Ba2Ag2SeTeF2 [P4mm, tetragonal], (100) in-plane biaxial strain of +3% by DD-RSH-CAM -> calculated smallest direct gap 2.544 eV
MoCo2NiSi5 [Cm, monoclinic] by HSE06 (remark: doubtful) -> calculated smallest direct gap 0.941 eV
(010)-oriented InGa2Al2Sb5 surface [Cm, monoclinic], film thickness 4.4 Å by HSE06 -> calculated smallest direct gap 1.950 eV
SrCa2Bi2 [P-3m1, trigonal] by LDA -> calculated smallest direct gap 1.030 eV
SrSn2Se3 [Immm, orthorhombic], uniaxial strain ε = +1.2% along [010] by HSE03 -> calculated smallest direct gap 1.084 eV
Ga5PAsSb3 [Imm2, orthorhombic], at 1 GPa by HISS+SOC -> calculated smallest direct gap 1.023 eV
KIO3 [P63, hexagonal] by HSE06 -> calculated smallest direct gap 5.916 eV [observed: KIO3 (P1): optical gap = 4.02 eV (single crystal, 298 K, optical absorption edge)]
Se2S [C2, monoclinic], (010) in-plane biaxial strain of +0.5% by MGGAC -> calculated smallest direct gap 2.638 eV